DFT results

1. orthorhombic Ba2MgAlSi2 (space group No. 72): r2SCAN meta-GGA Ba 5p orbital occupancy per atom 6.0, band center ε_5p − EF of occupied Ba states -14.39 eV, Al 3p orbital occupancy per atom 2.2, band center ε_3p − EF of occupied Al states -4.67 eV, Si 3p orbital occupancy per atom 3.9, band center ε_3p − EF of occupied Si states -2.60 eV
2. Ti2RhGa2 (space group P4/mbm): r2SCAN meta-GGA Ga 4p orbital occupancy per atom 2.5, band center ε_4p − EF of occupied Ga states -3.08 eV
3. LaRh2In5 (space group Immm): r2SCAN meta-GGA In 5s orbital occupancy per atom 1.0, band center ε_5s − EF of occupied In states -5.87 eV, In 5p orbital occupancy per atom 2.0, band center ε_5p − EF of occupied In states -3.23 eV
4. orthorhombic Pd2Au3 (space group No. 63): r2SCAN meta-GGA Pd 4d orbital occupancy per atom 9.4, band center ε_4d − EF of occupied Pd states -2.05 eV, Au 5d orbital occupancy per atom 9.7, band center ε_5d − EF of occupied Au states -3.97 eV
5. hexagonal ScPtGe (space group No. 186): r2SCAN meta-GGA Ge 4p orbital occupancy per atom 3.2, band center ε_4p − EF of occupied Ge states -3.39 eV
6. trigonal V2MoSe2S4 (space group No. 156): r2SCAN+rVV10 S 3p orbital occupancy per atom 4.4, band center ε_3p − EF of occupied S states -3.45 eV
7. Mg3HfPd12 (space group P4/mmm): r2SCAN meta-GGA Hf 5d orbital occupancy per atom 2.7, band center ε_5d − EF of occupied Hf states -3.17 eV, Pd 4d orbital occupancy per atom 9.4, band center ε_4d − EF of occupied Pd states -2.67 eV
8. monoclinic Ni2AlSi (space group No. 4): r2SCAN meta-GGA Ni 3d orbital occupancy per atom 8.9, band center ε_3d − EF of occupied Ni states -2.89 eV, Al 3p orbital occupancy per atom 2.4, band center ε_3p − EF of occupied Al states -5.18 eV, Si 3p orbital occupancy per atom 3.0, band center ε_3p − EF of occupied Si states -5.31 eV